DFT results

Q: What does r2SCAN+rVV10 give for AcPr2K3S6 in C2/m?
A: The atomic volume is 28.9 Å³ per atom.

Task: estimate the r2SCAN+rVV10 shifted to the HSE06 gap result for C13H18F3NO4 in P2_1.
Answer: refractive index n for 589 nm light polarised at 16° to the c axis 1.58, refractive index n at 28° from [100] (λ = 589 nm) 1.61 and nb(589 nm) 1.64

Q: What does r2SCAN+U give for Mn4Be3Si3O12Se in P-43n?
A: The B0 is 121 GPa.

Q: What does DFT (r2SCAN) give for InZr2N in R-3m?
A: The superconducting critical temperature Tc at μ* = 0.10 is 1.7 K and the superconducting critical temperature Tc at μ* = 0.16 is 0.37 K.

Q: What does DFT (r2SCAN) give for HfBa3F10 in Cmcm (300 K)?
A: The frequency below which phonons contribute 50% of κL in 100 nm grains is 56 cm-1 and the frequency below which phonons contribute 90% of κL in 100 nm grains is 359 cm-1.

Q: What does DFT (LDA) give for Sn2Pd in Pnnm?
A: The DOS within ~0.2 eV of EF is 0.411 states/eV per atom.

Q: What does DFT (r2SCAN) give for Ir2OsNi2 in C2/m?
A: The ⟨ε2^inter⟩ (λ = 800–2500 nm) is 81.1, the volume-normalized absorption cross-section of a small spherical particle in water, averaged over λ = 700–1350 nm is 2.2 μm² per μm³ and the volume-normalized absorption cross-section of a small spherical particle in water, averaged over λ = 400–700 nm is 6.8 μm² per μm³.

Task: estimate the HSE06, on the structure from r2SCAN, of the electrons alone, at long wavelengths result for MnZn3S4 in P3m1.
Answer: birefringence Δn 0.012 and refractive index n 2.262

Task: estimate the hybrid DFT (HSE06) result for the (100) surface plane of MoO9HS2 in P2_1/c (top layer O, then O and S, from the bulk band edges).
Answer: surface ionization energy 8.87 eV

Q: What does r2SCAN+SOC give for InAuLa2Se5 in Cmc2_1?
A: The spin splitting ΔEVB is 8 meV, the valence-band linear Rashba/Dresselhaus spin-splitting coefficient is 0.38 eV Å, the spin-splitting energy ΔE (CB) is 0.00 meV and the CB spin-splitting coefficient α is 0.12 eV Å.

Task: estimate the hybrid DFT (HSE06) result for SbB3O6 in P213.
Answer: computed VBM–CBM gap 6.37 eV

Task: estimate the DFT (r2SCAN) result for GaMg2CuS4 in I-42m.
Answer: zz component of the S electric-field-gradient tensor in its principal axis system 8.18 ×10²¹ V/m², S-site field-gradient asymmetry parameter 0.34, unsigned quadrupole coupling constant (QCC) of S 13.7 MHz and max. NQR freq. (S) 7.00 MHz